## orthorhombic Si₂N₂O (010) on top of hexagonal Co (101̄1)
r²SCAN+rVV10 results
remark: an idealized interface; this method failed its lab check
frozen-ion inverse interfacial capacitance: -2.5 m²/F
added EOT (electronic response only): -0.9 Å

## tetragonal BaTiO₃ (110) (distorted by relaxation) on top of rutile IrO₂ (100)
r²SCAN+rVV10 results
remark: an idealized interface; this method failed its lab check
frozen-ion inverse interfacial capacitance: 2.1 m²/F
added EOT (electronic response only): 0.7 Å

## cubic MgAl₂O₄ (110) on top of bcc Nb (110)
r²SCAN+rVV10 results
remark: an idealized interface; this method failed its lab check
frozen-ion inverse interfacial capacitance: -1.6 m²/F
added EOT (electronic response only): -0.6 Å